According to DFT-r2SCAN, an interstitial H atom in Pt2Sc4GeAs (space group Pm) has a binding energy of one added H atom of 0.17 eV, a volume that one added H atom takes up of -2.4 Å³ and a change of the cell's net moment with one H atom added of 0.00 μB. According to DFT-r2SCAN, an interstitial H atom in NbTiC2 (space group R-3m) has a binding energy of one added H atom of -1.27 eV, a volume that one added H atom takes up of 2.7 Å³ and a change of the cell's net moment with one H atom added of 0.00 μB. According to DFT-r2SCAN, an interstitial H atom in Mo5NbSi2 (space group P-4m2) has a binding energy of one added H atom of -0.78 eV, a volume that one added H atom takes up of 3.7 Å³ and a change of the cell's net moment with one H atom added of 0.00 μB.